Simulation summary

Task: estimate the PBEsol+DMFT result for the (10-10) surface of Ti2CoGa3 (P63/mmc) (8.7 Å film).
Answer: electronic specific heat coefficient 22.188 mJ/(mol K²)

Q: What does PBEsol+DMFT give for Ti4N3SO (Cm)?
A: The electronic specific heat coefficient is 11.241 mJ/(mol K²).

Task: estimate the PBEsol+DMFT result for RuCoNi (Pmm2).
Answer: electronic specific heat coefficient 27.717 mJ/(mol K²)

Q: What does PBEsol+DMFT give for Sc3Co2Ga (P4/mmm) (-1.2% uniaxial strain along [001])?
A: The electronic specific heat coefficient is 17.298 mJ/(mol K²).